formula & space group & functional & result \\
\hline
Sn$_{3}$AgTe$_{4}$ & Pm-3m, #221 & r2SCAN+rVV10 & ρ 6.85 g/cm³; decomposition energy ΔE$_{d}$ (compound minus competing phases) 41 meV/atom; cohesive energy per atom 3.15 eV per atom; electronic DOS g(E$_{F}$) 0.41 per eV per atom \\
BeLuCsTe$_{3}$ & Cmcm, #63 & r2SCAN+rVV10 & magnetic moment per atom 0.00 μB per atom \\